Simulation summary

| Compound | Space group | Functional | Result |
|---|---|---|---|
| HgSnAs2 | I-42d | r2SCAN+rVV10 | unit-cell volume (Z = 4) 449.4 Å³; volume per atom 28.09 Å³ |
| Sr4As3PF4 | Cm | DFT-HSE06 | unit-cell volume (Z = 2) 492.0 Å³ |